Ba$_{2}$NdSbO$_{6}$ (R-3), antimony vacancy, at the chemical potential limit most favorable to the defect by r2SCAN with HSE06 band edges (remark: further charges may be stable) -> formation energy at the VBM for charge state +3 1.57 eV, formation energy at the VBM for charge state +2 3.39 eV, formation energy at the VBM for charge state +1 4.91 eV, formation energy at the VBM for charge state 0 7.00 eV, formation energy at the VBM for charge state -1 9.01 eV, formation energy at the VBM for charge state -2 11.67 eV
BaAu2P4 (Fddd), Si on P's site, in the growth that favours it most by r2SCAN with HSE06 band edges -> formation energy at the VBM for charge state +1 1.33 eV, formation energy at the VBM for charge state 0 1.17 eV, formation energy at the VBM for charge state -1 1.44 eV
La$_{4}$Si$_{2}$O$_{7}$Se$_{3}$ (I4$_{1}$/amd), silicon-site aluminum, at the chemical potential limit most favorable to the defect by r2SCAN with HSE06 band edges (remark: further charges may be stable) -> formation energy at the VBM for charge state -1 1.49 eV
ordered MgSn$_{0.5}$Ge$_{0.5}$N$_{2}$ (Pmn2$_{1}$), hydrogen in an interstitial position, at the chemical potential limit most favorable to the defect by r2SCAN with HSE06 band edges -> formation energy at the VBM for charge state +1 -0.78 eV, formation energy at the VBM for charge state 0 1.92 eV, formation energy at the VBM for charge state -1 4.73 eV
AgAuO$_{2}$ (P2$_{1}$/c), silver self-interstitial, in equilibrium with the competing phases the host would decompose into by r2SCAN with HSE06 band edges -> formation energy at the VBM for charge state 0 1.74 eV
Sr4SeS3 (C2/m), N on S's site, site 4i at 0.25 0 0.75, in the growth that favours it most by r2SCAN+rVV10 with HSE06 band edges (remark: further charges may be stable) -> formation energy at the VBM for charge state +2 0.26 eV, formation energy at the VBM for charge state +1 0.87 eV, formation energy at the VBM for charge state 0 1.42 eV, formation energy at the VBM for charge state -1 3.04 eV
Ga$_{2}$Si$_{2}$O$_{7}$ (P2$_{1}$/c), gallium vacancy, at the chemical potential limit most favorable to the defect by r2SCAN with HSE06 band edges -> formation energy at the VBM for charge state +2 3.18 eV, formation energy at the VBM for charge state +1 4.25 eV, formation energy at the VBM for charge state 0 6.51 eV, formation energy at the VBM for charge state -1 8.61 eV, formation energy at the VBM for charge state -2 10.20 eV, formation energy at the VBM for charge state -3 13.46 eV
In$_{6}$Se$_{7}$ (P2$_{1}$/m), indium vacancy, 2e position (0.47, 0.25, 0.77), grown under conditions most conducive to this defect by r2SCAN+rVV10 with HSE06 band edges -> formation energy at the VBM for charge state 0 0.04 eV, formation energy at the VBM for charge state -1 0.05 eV
Si2(CN2)N2 (Aea2), interstitial H, in the growth that favours it most by r2SCAN with HSE06 band edges -> formation energy at the VBM for charge state +1 -0.96 eV, formation energy at the VBM for charge state -1 4.57 eV
KCaF3 (Pnma), interstitial Ca, in the growth that favours it most by r2SCAN with HSE06 band edges (remark: further charges may be stable) -> formation energy at the VBM for charge state +2 -11.06 eV
BaBe2Si2O7 (Pmn21), N on O's site, site 2a at 0 0.78 0.41, in the growth that favours it most by r2SCAN with HSE06 band edges -> formation energy at the VBM for charge state +2 0.26 eV, formation energy at the VBM for charge state 0 2.15 eV, formation energy at the VBM for charge state -1 4.91 eV
ZnTa$_{2}$O$_{6}$ (zinc tantalate) (Pbcn), oxygen-site nitrogen, position 8d, fractional coordinates 0.24, 0.21, 0.07, growth limit with the lowest E$_{form}$ for this defect by r2SCAN with HSE06 band edges -> formation energy at the VBM for charge state +1 1.12 eV, formation energy at the VBM for charge state 0 2.54 eV, formation energy at the VBM for charge state -1 4.12 eV
ZnGa2SiAs4 (I-42m), Zn on Ga's site, in the growth that favours it most by r2SCAN with HSE06 band edges -> formation energy at the VBM for charge state 0 0.53 eV, formation energy at the VBM for charge state -1 0.55 eV
ZrNBr (R-3m), Br on N's site, in the growth that favours it most by r2SCAN+rVV10 with HSE06 band edges (remark: further charges may be stable) -> formation energy at the VBM for charge state +2 0.45 eV
Ag2GaAlS4 (I-4), Ag vacancy, site 2c at 0 0.5 0.25, in the growth that favours it most by r2SCAN with HSE06 band edges (remark: further charges may be stable) -> formation energy at the VBM for charge state +1 1.40 eV, formation energy at the VBM for charge state 0 1.00 eV, formation energy at the VBM for charge state -1 1.32 eV
InAlP2 (P-4m2), interstitial H, in the growth that favours it most by r2SCAN with HSE06 band edges -> formation energy at the VBM for charge state +1 0.82 eV, formation energy at the VBM for charge state -1 3.34 eV
ordered Hg$_{0.5}$Cd$_{0.5}$O (C2/m), cadmium-on-mercury antisite, in equilibrium with the competing phases the host would decompose into by r2SCAN with HSE06 band edges (remark: The perfect crystal gains by a distortion that a defect or a carrier set off in another calculation, so it is probably unstable at 0 K, and these numbers are for the undistorted form) -> formation energy at the VBM for charge state 0 1.03 eV
KAsF6 (R-3m), Nd on K's site, in the growth that favours it most by r2SCAN with HSE06 band edges -> formation energy at the VBM for charge state +2 -6.45 eV, formation energy at the VBM for charge state 0 2.63 eV
Sr(SCN)$_{2}$ (strontium thiocyanate) (C2/c), nitrogen self-interstitial, in equilibrium with the competing phases the host would decompose into by r2SCAN with HSE06 band edges -> formation energy at the VBM for charge state +3 3.18 eV, formation energy at the VBM for charge state +2 2.45 eV, formation energy at the VBM for charge state +1 2.26 eV, formation energy at the VBM for charge state -2 8.74 eV
Ba$_{4}$B$_{2}$ON$_{4}$ (Cmce), barium-site cobalt, Wyckoff position 8f (0, 0.19, 0.31), at the chemical potential limit most favorable to the defect by r2SCAN with HSE06 band edges -> formation energy at the VBM for charge state +3 1.69 eV, formation energy at the VBM for charge state 0 3.01 eV, formation energy at the VBM for charge state -1 5.30 eV, formation energy at the VBM for charge state -2 8.42 eV
YWB$_{4}$ (Pbam), tungsten vacancy, at the chemical potential limit most favorable to the defect by r2SCAN with HSE06 band edges (remark: further charges may be stable) -> formation energy at the VBM for charge state -1 3.75 eV, formation energy at the VBM for charge state -2 3.85 eV, formation energy at the VBM for charge state -3 4.64 eV, formation energy at the VBM for charge state -4 5.67 eV
Rb$_{2}$Cu$_{2}$TiS$_{4}$ (P4$_{2}$/mcm), rubidium vacancy, at the chemical potential limit most favorable to the defect by r2SCAN with HSE06 band edges (remark: further charges may be stable) -> formation energy at the VBM for charge state -1 0.82 eV
M'-LuTaO4 (P2/c), Pr on Lu's site, in the growth that favours it most by r2SCAN with HSE06 band edges -> formation energy at the VBM for charge state 0 0.27 eV
ordered W$_{0.5}$Mo$_{0.5}$SeS (P-6m2), selenium-site fluorine, at the chemical potential limit most favorable to the defect by r2SCAN+rVV10 with HSE06 band edges -> formation energy at the VBM for charge state +1 0.53 eV, formation energy at the VBM for charge state 0 1.41 eV, formation energy at the VBM for charge state -1 3.20 eV